First-principles data

Y2HfCu4Ge4 in Immm was studied in r2SCAN, where its unit-cell volume (22 atoms) equals 367.8 Å³.
SrAuSb in F-43m was studied in r2SCAN+rVV10, where its unit cell volume (12 atoms) equals 338.9 Å³.
Within r2SCAN, PtCu<sub>2</sub>Al in Pmm2 is found to have a volume of the unit cell of 52.19 Å³ and a number of atoms in the cell of 4.
AlHfTaO<sub>6</sub> in P2<sub>1</sub>/c was studied in r2SCAN, where its volume of the unit cell equals 384.5 Å³ and its number of atoms in the cell equals 36.
Within RPBE, PtCd3Se3Te in P4/mmm is found to have a unit-cell volume of 196.6 Å³, a number of formula units Z of 1 and a volume per atom of 24.57 Å³.
Within r2SCAN, L12 LaPd<sub>3</sub> is found to have a unit cell volume (Z = 1) of 74.16 Å³.
Within r2SCAN, CdSeO3 in P21/c is found to have a cell volume V (40 atoms) of 631.6 Å³.
Within TM, AuPd2 in Immm is found to have a volume of the unit cell (Z = 2) of 92.89 Å³.
Mn<sub>4</sub>N in Pm-3m was studied in SevenNet-0 (machine-learned potential), where its unit cell volume equals 52.50 Å³ and its number of formula units Z equals 1.
Within LDA, Cu<sub>2</sub>In<sub>2</sub>O<sub>2</sub>SSe in P4mm is found to have a cell volume of 118.6 Å³ and a number of formula units Z of 1.
Within r2SCAN, TiIn in P4/mmm is found to have a unit cell volume (Z = 1) of 37.94 Å³ and a volume per atom of 18.97 Å³.
Within SCAN, stishovite (SiO<sub>2</sub>) is found to have a unit cell volume of 46.57 Å³ and a number of formula units Z of 2.
Cs<sub>4</sub>HgTeF<sub>4</sub> in P3m1 was studied in rev-vdW-DF2, where its conventional cell volume (10 atoms) equals 299.6 Å³.
Within MS1, CsCl-type LaIn is found to have a conventional cell volume (2 atoms) of 61.09 Å³.
Within r2SCAN+rVV10, Hg<sub>8</sub>Cd<sub>3</sub>WTe<sub>8</sub>S<sub>4</sub> in Cm is found to have a unit cell volume of 1497 Å³ and a number of atoms in the cell of 48.
Hf2ZrTiO8 in P-4m2 was studied in MACE-MPA-0 (machine-learned potential), where its unit-cell volume equals 133.7 Å³ and its number of formula units Z equals 1.
Within SevenNet-0 (machine-learned potential), LaLuO<sub>3</sub> in Pnma is found to have a unit cell volume (Z = 4) of 294.2 Å³.
Within PET-MAD-S 1.6 (machine-learned potential), Pb<sub>4</sub>SSe<sub>2</sub>Te in C2/m is found to have a unit cell volume of 482.7 Å³ and a number of formula units Z of 2.
CdI2 in R-3m was studied in PBE+D3(BJ), where its volume of the unit cell (hexagonal axes, 27 atoms) equals 956.3 Å³.
NiCuSn in I4mm was studied in BLYP, where its cell volume (6 atoms) equals 96.96 Å³.
Within PBEsol, AgLaZnIn<sub>2</sub> in I4mm is found to have a cell volume V of 227.9 Å³ and a number of atoms in the cell of 10.
Co<sub>2</sub>Cu<sub>3</sub>Al<sub>4</sub> in Pmmm was studied in PET-OMat-S (machine-learned potential), where its unit cell volume (9 atoms) equals 136.2 Å³.
SrMn<sub>2</sub>Sb<sub>2</sub> in P-3m1 was studied in MS0 (remark: not the ground state; doubtful: it relaxed to a cell whose proportions differ from the given one's by over 8%), where its unit cell volume equals 144.2 Å³ and its number of atoms in the cell equals 5.
Within rev-vdW-DF2, Sc<sub>2</sub>H<sub>2</sub>IBr<sub>3</sub> in P3m1 is found to have a cell volume V of 162.9 Å³ and a number of atoms in the cell of 8.
Within r2SCAN, Sn in R-3 is found to have a volume of the unit cell (hexagonal axes, 24 atoms) of 755.5 Å³.
Rb2Pd3Te4 in Fddd was studied in r2SCAN, where its unit cell volume (Z = 8) equals 2311 Å³.
Within HSE12s, Sc<sub>3</sub>NiGa<sub>3</sub>Ge<sub>2</sub> in P-62m is found to have a conventional cell volume of 151.3 Å³ and a number of atoms in the cell of 9.
Within PET-MAD-S 1.6 (machine-learned potential), Fr2KAsH2F4 in I4/mmm is found to have a unit cell volume (Z = 2) of 411.7 Å³ and a volume per atom of 20.59 Å³.
Within r2SCAN+U, Li3Co2RuO6 in C2/m is found to have a volume of the conventional unit cell of 221.8 Å³ and a number of atoms in the cell of 24.
Ti<sub>4</sub>NbVSi<sub>4</sub> in P4/m was studied in WC, where its unit cell volume equals 147.6 Å³ and its number of formula units Z equals 1.
Within PBE+D3(BJ), CsH<sub>2</sub>AsO<sub>4</sub> in P2<sub>1</sub> is found to have a unit cell volume (Z = 2) of 264.2 Å³.
monoclinic USr₂K₃Se₆ in C2/m was studied in r2SCAN+rVV10, where its volume of the unit cell (Z = 2) equals 743.5 Å³ and its volume per atom equals 30.98 Å³.